Simulation summary

[DFT-r2SCAN] Ru2Ir2CuAl3 [#166], (11-20) slab, 8.4 Å thick film: nearest-neighbor distance averaged over all atoms = 2.535 Å, slab thickness between the outermost nuclei = 6.429 Å, separation of the closest pair of atoms = 2.518 Å
[DFT-PBEsol] palladium diselenide (PdSe2) [#61], +2% [100] uniaxial strain, lateral dimensions fixed: nearest-neighbor distance averaged over all atoms = 2.488 Å, distance from palladium to the closest atom in its first coordination shell = 2.574 Å, maximum distance from Pd to its first-shell neighbors = 2.618 Å
[DFT-r2SCAN] Ta5Mo3 [C2/m], (010) surface, 4.8 Å film: nearest-neighbor distance averaged over all atoms = 2.595 Å, slab thickness between the outermost nuclei = 2.950 Å, separation of the closest pair of atoms = 2.413 Å